Calculated properties

Task: estimate the WC result for MgSe (P4_2/mnm, No. 136).
Answer: cell volume 218.6 Å³ and number of atoms in the cell 8

Q: What does HSE06 give for GdGa3O6 (R3, No. 146)?
A: The cell volume (hexagonal axes, Z = 3) is 321.7 Å³ and the volume per atom is 10.72 Å³.

Task: estimate the r2SCAN+U+rVV10 result for NiVOF5 (P1).
Answer: cell volume (8 atoms) 91.52 Å³ and volume per atom 11.44 Å³

Q: What does PET-OMat-S (machine-learned potential) give for ordered PtGe0.5Si0.5 (Pmn2_1, No. 31)?
A: The cell volume is 128.5 Å³ and the number of atoms in the cell is 8.

Task: estimate the PBEsol result for Co8GeSi7 (R3, No. 146).
Answer: cell volume (hexagonal axes) 514.5 Å³ and number of formula units Z 3

Task: estimate the r2SCAN result for RhSn (P2_1/c, No. 14).
Answer: cell volume (8 atoms) 137.4 Å³

Task: estimate the PBEsol result for WVRh6 (P-6m2, No. 187).
Answer: cell volume 108.4 Å³ and number of atoms in the cell 8

Q: What does r2SCAN give for Cd2MgSe2Te (Immm, No. 71)?
A: The cell volume is 287.9 Å³, the number of formula units Z is 2 and the volume per atom is 23.99 Å³.

Q: What does PBE give for CoNiSi4 (Pmmn)?
A: The cell volume (12 atoms) is 155.9 Å³.

Task: estimate the r2SCAN result for Li3Mn4Fe2Al3 (P-3m1, No. 164).
Answer: cell volume (Z = 1) 165.5 Å³

Task: estimate the HSEsol result for Cs16Ag7Bi8IrBr48 (I4/m).
Answer: cell volume 5568 Å³ and number of formula units Z 2

Task: estimate the MACE-MPA-0 (machine-learned potential) result for YAl3N4 (R-3m, No. 166).
Answer: cell volume (hexagonal axes, Z = 3) 238.0 Å³

Q: What does HSE06 give for BeCuAgGeSe4 (I-4, No. 82)?
A: The cell volume is 348.9 Å³, the number of atoms in the cell is 16 and the volume per atom is 21.81 Å³.

Q: What does r2SCAN give for ThBC (P4_122, No. 91)?
A: The cell volume (Z = 8) is 364.6 Å³ and the volume per atom is 15.19 Å³.

Q: What does r2SCAN+rVV10 give for LiTaN2 (R-3m)?
A: The cell volume (hexagonal axes) is 123.6 Å³, the number of atoms in the cell is 12 and the volume per atom is 10.30 Å³.

Q: What does r2SCAN+rVV10 give for YMnInTe3 (Pnma, No. 62)?
A: The cell volume (Z = 4) is 754.3 Å³.